Sb2S2Se (R-3m)
functional: r2SCAN+D3(BJ)
volume of the unit cell (hexagonal axes): 376.8 Å³
number of atoms in the cell: 15

LiMg7 (Im-3m)
functional: MEAM (force field)
volume of the unit cell: 359.3 Å³
number of formula units Z: 2

Y2PF3 (Cmmm)
functional: GGA-PBEsol
volume of the unit cell (Z = 2): 280.0 Å³

Mn3Co4Ge (I4/mmm)
functional: PET-OMat-S (machine-learned potential)
volume of the unit cell: 185.6 Å³
number of atoms in the cell: 16

alpha-gallium(III) oxide (R-3c)
functional: GFN1-xTB (tight binding)
volume of the unit cell (hexagonal axes): 312.6 Å³
number of formula units Z: 6

SrCa2Mg6N6 (P-31m)
functional: PET-OMAD-S (machine-learned potential)
volume of the unit cell: 201.9 Å³
number of formula units Z: 1

CsSc4Ir12Zn2Ge2 (I4/mmm)
functional: r²SCAN
volume of the unit cell: 728.3 Å³
number of formula units Z: 2

Ge2SbGaTe5 (P3m1)
functional: rVV10
volume of the unit cell (Z = 1): 269.7 Å³

CaYCuGa (F-43m)
functional: HSEsol
volume of the unit cell (Z = 4): 352.4 Å³

MgIn2F4 (I4/mmm)
functional: r2SCAN+rVV10
volume of the unit cell (14 atoms): 223.7 Å³

MgCdTi2O6 (R3)
functional: SevenNet-l3i5 (machine-learned potential)
volume of the unit cell (hexagonal axes, 30 atoms): 340.1 Å³

La2Pt6Al (P-3m1)
functional: r²SCAN
volume of the unit cell (9 atoms): 171.1 Å³

Pt2Ru2GeSi3 (Pm)
functional: GGA-PBE
volume of the unit cell (8 atoms): 118.0 Å³

RbErO2 (R-3m)
functional: MACE-MPA-0+D3(BJ) (machine-learned potential)
volume of the unit cell (hexagonal axes, Z = 3): 200.8 Å³

LaTi3VN5 (Pmmn)
functional: GGA-PBEsol
volume of the unit cell (20 atoms): 212.0 Å³
volume per atom: 10.60 Å³

Sr2Sc2O5 (C2/m)
functional: GGA-PBEsol
volume of the unit cell (18 atoms): 262.1 Å³